Calculated properties

compound & symmetry & case & method & result \\
\hline
ClEu$_{2}$H$_{3}$ & P$\bar{3}$m1, no. 164 & T/K = 300 & r2SCAN & frequency below which heat is carried (50%) 60 cm-1; frequency below which heat is carried (90%) 113 cm-1 \\
Cu$_{4}$GaZn$_{3}$ & P4/mmm, no. 123 & - & r2SCAN & formation energy -0.10 eV per atom \\